Simulation summary

We ran r²SCAN+U on F2InMoO (space group #123) and found that its me* (∥ ab) is 0.63 mₑ and its electron effective mass along c is 0.21 mₑ. When Br4TlV (space group #12) is calculated with r²SCAN+U+rVV10, the electron effective mass along c is 0.95 mₑ and the electron effective mass along [010] is 6.1 mₑ. We ran r²SCAN+rVV10 on C16H14N4O3S (space group #2) and found that its electron effective mass along [110] is 2.6 mₑ and its electron effective mass me* at 5° to [1−10] is 17 mₑ. We ran r²SCAN+rVV10 on SiSeS (space group Ima2) and found that its electron effective mass along [010] is 0.64 mₑ, its electron effective mass along c is 0.67 mₑ and its effective mass of electrons along the crystallographic a axis is 2.7 mₑ. When O15Sr5Ta4 (space group #165) is calculated with r²SCAN, the me* (∥ ab) is 0.96 mₑ and the electron effective mass along c is 20 mₑ. When Ba4O9Ta2 (space group #15) is calculated with r²SCAN, the electron effective mass me* at 2° to [10−1] is 0.55 mₑ, the electron effective mass along [010] is 0.59 mₑ and the electron effective mass me* at 27° to [101] is 4.0 mₑ. When BiBr6K3 (space group #14) is calculated with r²SCAN+rVV10, the electron effective mass along [010] is 1.1 mₑ, the conduction-band effective mass at 2° from the a axis is 2.7 mₑ and the electron effective mass at 2° from the normal to the ab plane is 6.0 mₑ. We ran r²SCAN on CuLiS4U (space group #44) and found that its effective mass of electrons along the crystallographic a axis is 3.2 mₑ, its electron effective mass along [010] is 3.8 mₑ and its electron effective mass along c is 33 mₑ. We ran r²SCAN on BaBiLaO6Sr (space group #16) and found that its electron effective mass along c is 0.50 mₑ, its effective mass of electrons along the crystallographic a axis is 0.59 mₑ and its electron effective mass along [010] is 0.60 mₑ. We ran r²SCAN+rVV10 on C9H12N4O4S (space group #2) and found that its conduction-band effective mass at 16° to the b direction is 2.8 mₑ and its conduction-band effective mass at 8° from the a axis is 13 mₑ. When DyLi4S8Tm3 (space group #166) is calculated with r²SCAN, the me* (∥ ab) is 0.47 mₑ and the electron effective mass along c is 0.60 mₑ. When O8Se2SrTl2 (space group #166) is calculated with r²SCAN, the me* (∥ ab) is 1.1 mₑ and the electron effective mass along c is 0.38 mₑ.